{"compound": "BaMg2AgGa", "space_group": "I4mm", "method": "r2SCAN meta-GGA", "quadrupole coupling size (Mg) [MHz]": 5.64, "highest NQR line (Mg) [MHz]": 1.63, "field gradient Vzz (Ag) [×10²¹ V/m²]": -6.31, "field gradient's asymmetry (Ag)": 0.00, "field gradient Vzz (Ga) [×10²¹ V/m²]": 4.38, "field gradient's asymmetry (Ga)": 0.00}
{"compound": "V2MnGa", "space_group": "Immm", "method": "r2SCAN meta-GGA", "quadrupole coupling size (Mn) [MHz]": 42.7, "highest NQR line (Mn) [MHz]": 12.8, "field gradient Vzz (Ga) [×10²¹ V/m²]": 3.70, "field gradient's asymmetry (Ga)": 0.63, "quadrupole coupling size (Ga) [MHz]": 15.3, "highest NQR line (Ga) [MHz]": 8.12}
{"compound": "HfCoZn11", "space_group": "C2/m", "method": "r2SCAN meta-GGA", "quadrupole coupling size (Co) [MHz]": 35.7, "highest NQR line (Co) [MHz]": 7.56}
{"compound": "NaCe2Br6", "space_group": "P-31m", "method": "r2SCAN+U", "quadrupole coupling size (Br) [MHz]": 67.4, "highest NQR line (Br) [MHz]": 34.4}
{"compound": "CoTaO4", "space_group": "P2/c", "method": "r2SCAN+U", "quadrupole coupling size (Ta) [MHz]": 1775, "highest NQR line (Ta) [MHz]": 375}
{"compound": "SrCo2Zn3", "space_group": "P6/mmm", "method": "r2SCAN meta-GGA", "quadrupole coupling size (Co) [MHz]": 12.5, "highest NQR line (Co) [MHz]": 2.66, "field gradient Vzz (Zn) [×10²¹ V/m²]": 7.92, "field gradient's asymmetry (Zn)": 0.31, "quadrupole coupling size (Zn) [MHz]": 23.4, "highest NQR line (Zn) [MHz]": 6.88}
{"compound": "PaHCl2", "space_group": "P6_3/mmc", "method": "r2SCAN+rVV10", "quadrupole coupling size (Cl) [MHz]": 1.19, "highest NQR line (Cl) [MHz]": 0.597}
{"compound": "CaLaPtCu", "space_group": "Amm2", "method": "r2SCAN meta-GGA", "quadrupole coupling size (La) [MHz]": 30.4, "highest NQR line (La) [MHz]": 5.87, "field gradient Vzz (Cu) [×10²¹ V/m²]": -3.69, "field gradient's asymmetry (Cu)": 0.38, "quadrupole coupling size (Cu) [MHz]": 19.6, "highest NQR line (Cu) [MHz]": 10.0}
{"compound": "Cs2UCl6", "space_group": "P-3m1", "method": "r2SCAN+U", "quadrupole coupling size (Cl) [MHz]": 6.95, "highest NQR line (Cl) [MHz]": 3.53}
{"compound": "ordered Hf0.5Zr0.5Ni5", "space_group": "Pmmm", "method": "r2SCAN meta-GGA", "quadrupole coupling size (Zr) [MHz]": 41.4, "highest NQR line (Zr) [MHz]": 12.4}
{"compound": "Rb3Mn4F12", "space_group": "Im-3m", "method": "r2SCAN+U", "quadrupole coupling size (Mn) [MHz]": 3.98, "highest NQR line (Mn) [MHz]": 1.20, "field gradient Vzz (F) [×10²¹ V/m²]": 9.37, "field gradient's asymmetry (F)": 0.09}
{"compound": "LaAu6Al", "space_group": "P4/mmm", "method": "r2SCAN meta-GGA", "quadrupole coupling size (Al) [MHz]": 0.498, "highest NQR line (Al) [MHz]": 0.149}
{"compound": "Pd7Cu2Zn2", "space_group": "C2/m", "method": "r2SCAN meta-GGA", "quadrupole coupling size (Zn) [MHz]": 4.64, "highest NQR line (Zn) [MHz]": 1.33}
{"compound": "CaRuGa", "space_group": "P4/nmm", "method": "r2SCAN meta-GGA", "quadrupole coupling size (Ru) [MHz]": 107, "highest NQR line (Ru) [MHz]": 32.1, "field gradient Vzz (Ga) [×10²¹ V/m²]": 8.92, "field gradient's asymmetry (Ga)": 0.00, "quadrupole coupling size (Ga) [MHz]": 36.9, "highest NQR line (Ga) [MHz]": 18.4}
{"compound": "InAl2CrS6", "space_group": "C2/c", "method": "r2SCAN meta-GGA", "quadrupole coupling size (Al) [MHz]": 3.56, "highest NQR line (Al) [MHz]": 0.948, "field gradient Vzz (Cr) [×10²¹ V/m²]": -0.41, "field gradient's asymmetry (Cr)": 0.80, "quadrupole coupling size (Cr) [MHz]": 1.48, "highest NQR line (Cr) [MHz]": 0.817}
{"compound": "BaAl4Sb2O12", "space_group": "I4/m", "method": "r2SCAN meta-GGA", "quadrupole coupling size (Al) [MHz]": 2.70, "highest NQR line (Al) [MHz]": 0.801, "field gradient Vzz (Sb) [×10²¹ V/m²]": 4.42, "field gradient's asymmetry (Sb)": 0.62, "quadrupole coupling size (Sb) [MHz]": 58.0, "highest NQR line (Sb) [MHz]": 16.3}